DFT results

When monoclinic Pb(NH3)2Cl2 (C2/m, no. 12) is calculated with r²SCAN+rVV10, the electron effective mass along the b axis is 0.34 m_e, the effective mass mn* for electrons 23° away from [10−1] is 1.1 m_e and the effective mass mn* for electrons 18° away from [101] is 6.1 m_e.
We ran r2SCAN meta-GGA on hexagonal Zr6NiSi2 (P-62m, no. 189) and found that its unscreened Drude plasma energy is 3.13 eV, its minimum unscreened plasma energy over polarizations is 2.16 eV, its energy of the lowest plasmon mode is 17.07 eV, its αs (opaque sample) is 42 %, its visible light transmission (VLT) through a 10 nm film is 22 % and its width of the hyperbolic region is 0.00 eV.
When monoclinic Ag8InSn2 (C2/m, no. 12) is calculated with r2SCAN meta-GGA, the free-carrier plasma frequency is 5.30 eV, the r.m.s. Fermi speed is 8.48 ×10⁵ m/s, the electrical resistivity times electron MFP is 15.8 ×10⁻¹⁶ Ω m², the minimum plasma energy ħω_p is 5.07 eV, the ωp,max is 5.42 eV and the ρ × λ (best axis) is 15.0 ×10⁻¹⁶ Ω m².
We ran PBEsol+DMFT on Cu_Ti in columbite TiO2 (x_Cu = 12.5%) and found that its largest screened d-shell local moment in the paramagnetic phase is 0.379 Bohr magnetons and its max. instantaneous d moment is 0.985 Bohr magnetons.
When hexagonal TiNbGeC (P-6m2, no. 187) is calculated with r2SCAN meta-GGA, the abs(CQ) for Nb is 13.4 MHz, the max. NQR freq. (Nb) is 2.23 MHz, the carbon electric field gradient (Vzz) is 0.08 ×10²¹ V/m² and the EFG asymmetry parameter η at the C site is 0.00.
We ran r2SCAN meta-GGA on Ag2In8Sn3 (C2/m) and found that its silver electric field gradient (Vzz) is -0.85 ×10²¹ V/m² and its EFG asymmetry parameter η at the Ag site is 0.52.
When Ra2Eu(BO3)2 (C2/m) is calculated with r2SCAN meta-GGA, the radium electric field gradient (Vzz) is 29.5 ×10²¹ V/m², the EFG asymmetry parameter η at the Ra site is 0.13, the europium electric field gradient (Vzz) is -10.3 ×10²¹ V/m², the EFG asymmetry parameter η at the Eu site is 0.38, the abs(CQ) for Eu is 225 MHz and the max. NQR freq. (Eu) is 65.8 MHz.
We ran r²SCAN+SOC on Zr2TiSe6 (C2/m) (remark: The undoped crystal's own electrons and holes change the coefficient by 10 μV/K or more up to 10¹⁹ per cm³ at 300 K, up to 10²⁰ at 600 K and up to 10²⁰ at 900 K, and the second set's often at heavier doping and lower temperature too. Those values hang on the gap, and on giving electrons and holes the same relaxation time. r2SCAN usually makes a gap too narrow. HSE06 gives these bands a gap of 0.47 eV) and found that its S (undoped, 300 K) is 74 μV K⁻¹, its S (undoped, 600 K) is 51 μV K⁻¹ and its S (undoped, 900 K) is 48 μV K⁻¹.
We ran r²SCAN+rVV10 with HSE06 band edges on P-3m1 BaMg2As2(10-11) on F-43m SiC(100), fit 2 and found that its valence band lineup (BaMg2As2 measured from SiC) is -0.266 eV and its conduction band lineup (BaMg2As2 measured from SiC) is -0.917 eV.
When the (001) face of monoclinic Hg3SeS2 (Cc, no. 9) (outermost layer SeS2, subsurface 3 Hg) is calculated with r²SCAN+rVV10, the work function Φ is 6.67 eV.
We ran r2SCAN meta-GGA on CaAg4Zn8 (I4/mmm) (remark: metallic, and in good metals electrons carry most of the heat) and found that its Pugh's ductility index (B/G) is 3.53, its longitudinal sound velocity is 3.90 km s⁻¹, its shear wave velocity is 1.77 km s⁻¹, its mean acoustic wave velocity is 2.00 km s⁻¹, its θD is 232 K and its glass limit of κ_lat is 0.63 W/m·K.
When tetragonal Ba2Pt3InSn4 (P-4m2, no. 115) is calculated with r2SCAN meta-GGA, the Ba 5d PDOS at EF (states/eV/Ba atom) is 0.41, the Pt 5d PDOS at EF (states/eV/Pt atom) is 0.24, the In 5s PDOS at EF (states/eV/In atom) is 0.069, the In 5p PDOS at EF (states/eV/In atom) is 0.21, the Sn 5s PDOS at EF (states/eV/Sn atom) is 0.047 and the Sn 5p PDOS at EF (states/eV/Sn atom) is 0.41.